Simulation summary

Compound & Symmetry & Theory & Result \\
\hline
GaVO4 & Cmcm & r2SCAN & αh 2.85; h⁺ polaron binding energy 215 meV; m_pol (holes) 3.5 m_0; average ħω_LO 73 meV \\
Mg2MoO4(SeO3) & P21 & r2SCAN & αh 4.25; h⁺ polaron binding energy 285 meV; m_pol (holes) 7.4 m_0; average ħω_LO 63 meV \\
Zn2TiO4 & Fd-3m & r2SCAN & αh 2.58; h⁺ polaron binding energy 196 meV; m_pol (holes) 2.8 m_0; average ħω_LO 73 meV \\
ZrW2O8 & P213 & r2SCAN & αh 7.36; average ħω_LO 61 meV \\
BaCa6V4O17 & R-3m & r2SCAN & αh 19.8; average ħω_LO 42 meV \\